First-principles data

Compound & Space group & System & Functional & Result \\
\hline
SbO2F & Cc & electrons & r²SCAN + spin-orbit coupling & maximum power factor divided by relaxation time at 300 K 2.9 ×10¹⁰ W/(m K² s); maximum power factor divided by relaxation time at 600 K 8.0 ×10¹⁰ W/(m K² s); maximum power factor divided by relaxation time at 900 K 14 ×10¹⁰ W/(m K² s) \\
Sc3TiN4 & #221 & - & r²SCAN & lowest optical phonon frequency at Γ 224 cm-1; maximum zone-center phonon frequency without the nonanalytic correction 579 cm-1 \\
IrGe2 & #58 & - & r²SCAN & imaginary part of the interband dielectric function at 3 eV 13; imaginary part of the interband dielectric function at 5 eV 15 \\
NbCu & #59 & - & HSE & electronic density of states near the Fermi level (within about 0.2 eV) 0.425 states/eV per atom; mean magnitude of the group velocity on the Fermi surface 4.718 10⁵ m/s \\
potassium hydride & #225 & hole carriers & HSE06 + spin-orbit coupling & Seebeck coefficient at 900 K and a carrier concentration of 1e+18 cm⁻³ 891 μV/K; Seebeck coefficient at 900 K and a carrier concentration of 1e+19 cm⁻³ 693 μV/K; Seebeck coefficient at 900 K and a carrier concentration of 1e+20 cm⁻³ 495 μV/K; Seebeck coefficient at 900 K and a carrier concentration of 1e+21 cm⁻³ 297 μV/K \\
KCoO2 & #122 & - & r²SCAN & average spin moment ms per Co site including the moments it induces 3.44 μB \\
Y2Pt6B & P-3m1 & - & r²SCAN & imaginary part of the interband dielectric function at 0.5 eV 11; imaginary part of the interband dielectric function at 0.75 eV 29; imaginary part of the interband dielectric function at 1 eV 29; imaginary part of the interband dielectric function at 1.25 eV 23; imaginary part of the interband dielectric function at 1.5 eV 25; imaginary part of the interband dielectric function at 2 eV 20 \\
LaPuZn2As2O2 & #99 & - & r²SCAN shifted to the HSE06 gap & calculated optical absorption onset relative to Eg 0.19 eV; direct absorption onset at α = 10 μm⁻¹ 2.55 eV; linear absorption coefficient (direct transitions, 589 nm) 6.2 per μm; ideal solar cell efficiency η (thickness L = 0.5 μm, direct absorption) 28.2 % \\
Y5Ag4Al & #123 & - & r²SCAN & bare conduction-electron plasma energy Ep 3.68 eV; lowest of the three principal unscreened plasma energies 2.59 eV; energy of the lowest plasmon mode 11.60 eV; −Re(ε)/Im(ε) at a wavelength of 633 nm 0.29; αs (opaque sample) 42 %; visible light transmittance of a 10 nm film 39 % \\
zinc-blende GaAs & F-43m & electrons & HSE06 + spin-orbit coupling & maximum power factor divided by relaxation time at 300 K 11 ×10¹⁰ W/(m K² s); maximum power factor divided by relaxation time at 600 K 38 ×10¹⁰ W/(m K² s); maximum power factor divided by relaxation time at 900 K 79 ×10¹⁰ W/(m K² s) \\
In2ZrSe3 & #11 & +1.2% biaxial strain in the (010) plane & rev-vdW-DF2 & E_strained − E_unstrained 1.301 meV per atom; mean biaxial stress (tension positive) 0.659 GPa \\
fluorite-type PtSn2 & #225 & +2% biaxial strain in the (111) plane, other dimensions held & r²SCAN & lowest ω_opt(Γ) (< 0 if imaginary) 111.8 cm-1 \\